First-principles data

When Bi₂ZnMgPd₈Mn₄ (space group C2/m) is calculated with HSE06, the unit-cell volume is 533.2 Å³ and the number of formula units Z is 2.
We ran PBE on AlB2-type hafnium diboride (space group P6/mmm) and found that its unit cell volume (3 atoms) is 29.97 Å³.
When ordered MoS₁.₅Se₀.₅ (space group P3m1) is calculated with GFN1-xTB (tight binding) (remark: doubtful: it relaxed to a cell whose proportions differ from the given one's by over 8%), the unit cell volume is 110.7 Å³ and the number of atoms in the cell is 6.
We ran LDA on germanium ditelluride (space group P4₁2₁2) and found that its unit cell volume (Z = 4) is 363.5 Å³.